[r2SCAN+rVV10] fibrous red P (P-1), at 600 K: median mean free path of heat-carrying phonons = 16 nm, median group speed of heat-conducting phonon modes = 2.9 km/s, median relaxation time of heat-carrying phonons = 5.2 ps
[r2SCAN+rVV10] CsYbTe4 (P4/nbm): mean net atomic charge of Cs from Bader analysis = 0.77 e, mean net atomic charge of Yb from Bader analysis = 1.59 e, mean net atomic charge of Te from Bader analysis = -0.59 e
[HSE06 + SOC] SbTeI (C2/m), holes: absolute Seebeck coefficient S(T = 600 K) at doping level N = 1e+18 cm⁻³ = 634 uV/K, absolute Seebeck coefficient S(T = 600 K) at doping level N = 1e+19 cm⁻³ = 437 uV/K, absolute Seebeck coefficient S(T = 600 K) at doping level N = 1e+20 cm⁻³ = 247 uV/K, absolute Seebeck coefficient S(T = 600 K) at doping level N = 1e+21 cm⁻³ = 103 uV/K
[B3LYP+SOC] Rb2CdF2Br2 (I4/mmm), constrained to the Rb2CdF2Cl2 lattice: lowest optical-branch frequency at the BZ center (negative for an imaginary mode) = 45.43 cm-1
[HSE12] Mn2FeGe (F-43m) (remark: doubtful): lowest optical-branch frequency at the BZ center (negative for an imaginary mode) = 132.6 cm-1
[DFT (r2SCAN)] YbFe4Ge2 (P4_2/mnm): imaginary part of the interband dielectric function at 3 eV = 12, imaginary part of the interband dielectric function at 5 eV = 7.2
[BEEF-vdW] Na2HgS2 (I4/mmm): lowest optical-branch frequency at the BZ center (negative for an imaginary mode) = -96.57 cm-1
[r2SCAN with HSE06 band edges] Fe3Ta on amorphous HfO2 (remark: a learned potential made the glass; doubtful): Schottky barrier Φ_p = 3.99 eV
[MACE-MPA-0+D3(BJ) (machine-learned potential)] Bi2Te (P-3m1), Sb_Bi (site 2 of 3), 1/24 substitution: substitutional energy = 0.27 eV
[B3LYP] Cr2SiO4 (Fddd): calculated smallest direct gap = 4.18 eV
[DFT (r2SCAN)] ZrRh3B (Pm-3m), Cu_Rh, 1/24 substitution: substitutional energy = 2.18 eV
[DFT (r2SCAN)] Ba2Rh5B4 (Fmmm): unscreened free-electron (Drude) plasma energy = 2.99 eV, smallest principal Drude plasma energy ħω_p = 2.48 eV, first (lowest) plasmon energy = 12.74 eV, solar absorptance α_s (opaque) = 50 %, daylight transmittance of a 10 nm film = 31 %, width of the hyperbolic region = 0.00 eV
[r2SCAN+rVV10] beta-TeI, at 300 kelvin: phonon frequency below which 50% of the heat is carried = 34 cm-1, phonon frequency below which 90% of the heat is carried = 127 cm-1
[DFT (r2SCAN)] non-crystalline 29.9In2O3–33.8ZnO–29.9SnO2–6.5WO3 (mol%) (remark: a learned potential made the glass): static relative permittivity = 14.8
[PET-OMAD-S (machine-learned potential)] MgZnTe2 (I-42d), -0.5% biaxial strain in the (110) plane: lowest optical-branch frequency at the BZ center (negative for an imaginary mode) = 49.96 cm-1
[DFT (r2SCAN)] Mg3Pd4Zn (I4/mmm): imaginary part of the interband dielectric function at 0.5 eV = 27, imaginary part of the interband dielectric function at 0.75 eV = 17, imaginary part of the interband dielectric function at 1 eV = 12, imaginary part of the interband dielectric function at 1.25 eV = 8.6, imaginary part of the interband dielectric function at 1.5 eV = 7.5, imaginary part of the interband dielectric function at 2 eV = 8.3
[HSE06 + SOC] BaMgTe2O7 (Ama2), electrons: absolute Seebeck coefficient S(T = 300 K) at doping level N = 1e+18 cm⁻³ = -568 uV/K, absolute Seebeck coefficient S(T = 300 K) at doping level N = 1e+19 cm⁻³ = -370 uV/K, absolute Seebeck coefficient S(T = 300 K) at doping level N = 1e+20 cm⁻³ = -174 uV/K, absolute Seebeck coefficient S(T = 300 K) at doping level N = 1e+21 cm⁻³ = -32 uV/K
[r2SCAN and r2SCAN+rVV10] GeTaF7 (P2_1) (remark: signs depend on the cell's orientation): ionic Pockels tensor component r22^ion = 6.91 pm/V, ionic Pockels tensor component r32^ion = -3.60 pm/V, ionic Pockels tensor component r12^ion = -2.01 pm/V, ionic Pockels tensor component r63^ion = -1.20 pm/V, ionic Pockels tensor component r61^ion = -1.31 pm/V, ionic Pockels tensor component r52^ion = -0.96 pm/V
[DFT (r2SCAN)] CaAg2ZnF8 (P-1): effective mass of electrons at an angle of 4° to [01−1] = 7.4 mₑ, effective mass of electrons at an angle of 18° to [1−1−1] = 11 mₑ, electron effective mass at 19° from the a axis = 37 mₑ
[TASK] Ti4ZnGa11 (P4mm): density of states N(E) averaged over approximately E_F ± 0.4 eV = 0.264 states/eV per atom
[hybrid DFT (HSE06)] Rb3La2NdTe6 (C2/m) (remark: 4f levels left out): calculated E_g = 2.13 eV
[DFT (r2SCAN)] Hf2TaC (P4/nmm): formation energy per atom = -0.54 eV per atom
[SG4] Rb2SeBr4 (I4/mmm), +2% biaxial (110) strain at constant perpendicular cell length: strain energy per atom = 1.507 meV atom⁻¹, mean biaxial stress (tension positive) = 0.344 GPa
[DFT (r2SCAN)] HfCo4Ge6 (I-42m): bulk modulus K = 153 GPa
[DFT (r2SCAN)] PtCuAg (I4mm): imaginary part of the interband dielectric function at 3 eV = 9.5, imaginary part of the interband dielectric function at 5 eV = 5.4
[DFT (r2SCAN)] Sr7H12Br2 (P-6) (remark: signs depend on the cell's orientation): ionic Pockels tensor component r11^ion = -0.04 pm/V, ionic Pockels tensor component r22^ion = 0.06 pm/V
[DFT (r2SCAN)] TiCoNiPt (Pmmm): ħω_p = 3.18 eV, root-mean-square Fermi velocity = 4.12 ×10⁵ m/s, product of resistivity and mean free path = 23.0 ×10⁻¹⁶ Ω m², lowest Drude plasma frequency = 2.82 eV, ω_p,max = 3.61 eV, resistivity × MFP along the best axis = 18.5 ×10⁻¹⁶ Ω m²
[r2SCAN + SOC] Y3ScS6 (P21/m), electrons: absolute Seebeck coefficient S(T = 900 K) at doping level N = 1e+18 cm⁻³ = -619 uV/K, absolute Seebeck coefficient S(T = 900 K) at doping level N = 1e+19 cm⁻³ = -423 uV/K, absolute Seebeck coefficient S(T = 900 K) at doping level N = 1e+20 cm⁻³ = -226 uV/K, absolute Seebeck coefficient S(T = 900 K) at doping level N = 1e+21 cm⁻³ = -59 uV/K
[DFT (r2SCAN)] Ti2TaMoC4 (P2/m): Allen-Dynes logarithmic average frequency ω_ln calculated with the r2SCAN functional = 23.1 meV, r2SCAN London penetration depth λ_L in the clean limit = 56 nm, r2SCAN superconducting coherence length in the clean limit = 43 nm, r2SCAN superconducting gap anisotropy on the Fermi surface = 102 %, electron–phonon coupling constant times mean square phonon energy in r2SCAN = 1206 meV², clean-limit depairing current density = 75 MA/cm²
[DFT (r2SCAN)] Cr2Te3 (0001) (P-31c): work function Φ = 4.68 eV
[r2SCAN+rVV10 and r2SCAN] Ba2ScGaS5 (Cmc2_1): second-order elastic constant C44 = 19.7 GPa, second-order elastic constant C55 = 41.1 GPa, second-order elastic constant C66 = 33.0 GPa
[DFT (r2SCAN)] YCuGa (C2/m): mean net atomic charge of Y from Bader analysis = 1.65 e, mean net atomic charge of Cu from Bader analysis = -0.85 e, mean net atomic charge of Ga from Bader analysis = -0.80 e